First-principles data

A neutral W-on-Mo antisite (next to 4 Mo and 4 W) in NbW2Mo3 (space group Cmmm) (36-atom cell) was studied in r2SCAN, where its mean outward shift of the defect site's first shell of neighbours equals 0.001 Å and its largest shift of a host atom equals 0.002 Å.

Within PBEsol, neutral V_Pd (12-fold site) in Al2Pd5Np (space group No. 69) (32 atoms/cell) is found to have a mean outward shift of the defect site's first shell of neighbours of -0.012 Å and a largest shift of a host atom of 0.050 Å.

Within HSE06, neutral V_Se (site 5 of 5) in Cd8S2Se5Te (space group No. 8) (32 atoms/cell) is found to have a mean outward shift of the defect site's first shell of neighbours of -0.232 Å and a largest shift of a host atom of 0.756 Å.

Neutral V_Pd (site 3 of 5) in Bi3Pd12Pt (space group No. 123) (32 atoms/cell) was studied in r2SCAN, where its mean outward shift of the defect site's first shell of neighbours equals -0.029 Å and its largest shift of a host atom equals 0.063 Å.

A neutral Sn-on-Ti antisite (site 2 of 2) in Ti2Sn3S8Se2 (space group P3m1) (45-atom cell) was studied in r2SCAN+D3(BJ), where its mean outward shift of the defect site's first shell of neighbours equals 0.099 Å and its largest shift of a host atom equals 0.105 Å.

Within r2SCAN, a neutral Tl vacancy in AgTlVF6 (space group F-43m) (36-atom cell) is found to have a mean outward shift of the defect site's first shell of neighbours of 0.100 Å and a largest shift of a host atom of 0.138 Å.

Within r2SCAN, neutral V_Co (7-fold site) in Co5Ta4Sb5 (space group No. 82) (28 atoms/cell) is found to have a mean outward shift of the defect site's first shell of neighbours of -0.056 Å and a largest shift of a host atom of 0.100 Å.

Within r2SCAN, a neutral I vacancy in Ca4N2ClI (space group R-3m) (32-atom cell) is found to have a mean outward shift of the defect site's first shell of neighbours of -0.031 Å and a largest shift of a host atom of 0.031 Å.